When NbPV (Pnma) is calculated with r2SCAN, the electrons per atom (filled shells, Nb 4d) is 4.5, the band centre from the Fermi level (filled shells, Nb 4d) is -3.17 eV, the electrons per atom (filled shells, V 3d) is 4.1, the band centre from the Fermi level (filled shells, V 3d) is -2.32 eV, the electrons per atom (filled shells, P 3p) is 3.6 and the band centre from the Fermi level (filled shells, P 3p) is -5.35 eV.
We ran r2SCAN on a missing calcium atom next to an interstitial hydrogen atom (v_Ca–H_i) in alpha-CaF2 (remark: v_Ca–H_i(-3) may not be converged) and found that its binding energy (positive if they attract) (v_Ca(-2) + H_i(-1) → v_Ca–H_i(-3)) is -0.76 eV.